Calculated properties

Task: estimate the r²SCAN result for monoclinic ZrO2 in P2_1/c.
Answer: largest principal value of the r2SCAN BTE lattice thermal conductivity tensor at 300 K 11.65 W/mK